First-principles data

Sb3Se4 (space group C2/m), two-dimensional (2D) nanosheet, 1-layer slab by r2SCAN+D3(BJ) (remark: doubtful: the reference from which the result counts may be unsound) => cleavage energy 0.27 J m⁻²
InBi2Se4 (indium bismuth selenide) (space group R-3m), two-dimensional (2D) nanosheet, 1-layer slab by r2SCAN+D3(BJ) => cleavage energy 0.34 J m⁻²
Sn3TiS3Se5 (space group Pm), two-dimensional (2D) nanosheet, 2-layer slab by r2SCAN+D3(BJ) => cleavage energy 0.33 J m⁻²
Ge2Bi2S5 (space group P-3m1), sheet, 1 layer by r2SCAN+rVV10 => cleavage energy 0.29 J m⁻²
HfSn2Se6 (hafnium tin selenide) (space group P-31m), two-dimensional (2D) nanosheet, 3-layer slab by SevenNet-l3i5+D3(BJ) (machine-learned potential) => cleavage energy 0.36 J m⁻²
TiPtSe4 (titanium platinum selenide) (space group C2/m), two-dimensional (2D) nanosheet, 1-layer slab by rVV10 => cleavage energy 0.46 J m⁻²
NbF4 (niobium fluoride) (space group I4/mmm), two-dimensional (2D) nanosheet, 1-layer slab by r2SCAN+D3(BJ) => cleavage energy 0.41 J m⁻²
Hf2SnSe6 (space group P-31m), sheet, 2 layers by r2SCAN+D3(BJ) => cleavage energy 0.32 J m⁻²
LaPtI (lanthanum platinum iodide) (space group P-3m1), two-dimensional (2D) nanosheet, 1-layer slab by vdW-DF-cx => cleavage energy 0.27 J m⁻²
Cu2SnCl6 (copper tin chloride) (space group R3), two-dimensional (2D) nanosheet, 2-layer slab by HSE06+D3 => cleavage energy 0.19 J m⁻²
SiTe (space group R-3m), two-dimensional (2D) nanosheet, 3-layer slab by rVV10 => cleavage energy 0.40 J m⁻²
BiSbSeTe2 (space group R3m), two-dimensional (2D) nanosheet, 1-layer slab by PET-OMat-S+D3(BJ) (machine-learned potential) => cleavage energy 0.33 J m⁻²
PdSnSe4 (palladium tin selenide) (space group P2/m), two-dimensional (2D) nanosheet, 2-layer slab by rVV10 => cleavage energy 0.55 J m⁻²
TiS5 (space group Cmcm), sheet, 2 layers by HSE06+D3(BJ) => cleavage energy 0.54 J m⁻²
Sb2SeTe2 (space group P2_1/m), two-dimensional (2D) nanosheet, 3-layer slab by rVV10 => cleavage energy 0.41 J m⁻²
ZrS2Br2 (space group P-1), two-dimensional (2D) nanosheet, 4-layer slab by PET-OMAD-S+D3(BJ) (machine-learned potential) => cleavage energy 0.43 J m⁻²
AsP3 (space group Pm), two-dimensional (2D) nanosheet, 1-layer slab by rVV10 => cleavage energy 0.32 J m⁻²
SrBi2O4 (space group R-3m), sheet, 2 layers by SevenNet-l3i5+D3(BJ) (machine-learned potential) => cleavage energy 0.40 J m⁻²
Bi2Sb4SeTe8 (space group C2/m), two-dimensional (2D) nanosheet, 2-layer slab by SevenNet-0+D3(BJ) (machine-learned potential) => cleavage energy 0.42 J m⁻²
InSb3STe5 (space group Cm), two-dimensional (2D) nanosheet, 2-layer slab by HSE06+D3 => cleavage energy 0.26 J m⁻²
InGaTe2 (space group P-3m1), sheet, 3 layers by HSE06+D3 => cleavage energy 0.18 J m⁻²
Hf2SnS6 (hafnium tin sulfide) (space group P-31m), two-dimensional (2D) nanosheet, 2-layer slab by PET-OMat-S+D3(BJ) (machine-learned potential) => cleavage energy 0.38 J m⁻²
GaInS2Se (space group Cmc2_1), two-dimensional (2D) nanosheet, 3-layer slab by rVV10 => cleavage energy 0.37 J m⁻²
PtSn4S5Se5 (space group Cm), two-dimensional (2D) nanosheet, 2-layer slab by PET-OMAD-S+D3(BJ) (machine-learned potential) => cleavage energy 0.60 J m⁻²
HfTe5 (hafnium telluride) (space group Cm), two-dimensional (2D) nanosheet, 3-layer slab by rVV10 => cleavage energy 0.39 J m⁻²
SnWS2Se2 (space group Cm), two-dimensional (2D) nanosheet, 2-layer slab by rVV10 => cleavage energy 0.44 J m⁻²
In4Se3S (space group Pm), two-dimensional (2D) nanosheet, 2-layer slab by r2SCAN+D3(BJ) => cleavage energy 0.27 J m⁻²
ZrSn2Se6 (zirconium tin selenide) (space group R-3), two-dimensional (2D) nanosheet, 2-layer slab by rVV10 (remark: doubtful: the cells may differ in a second way, such as a distortion that only some of them made, so their differences needn't come from the stated change) => cleavage energy 0.37 J m⁻²
SnZnTe2 (tin zinc telluride) (space group P6_3mc), two-dimensional (2D) nanosheet, 2-layer slab by PET-OMAD-S+D3(BJ) (machine-learned potential) => cleavage energy 0.61 J m⁻²
HfZrS3Se (space group C2/m), sheet, 2 layers by MACE-MPA-0+D3(BJ) (machine-learned potential) => cleavage energy 0.44 J m⁻²
Hf4SSe6Te (space group Cm), sheet, 1 layer by rVV10 => cleavage energy 0.36 J m⁻²
RhTeCl (space group C2/m), two-dimensional (2D) nanosheet, 1-layer slab by MACE-MPA-0+D3(BJ) (machine-learned potential) => cleavage energy 0.50 J m⁻²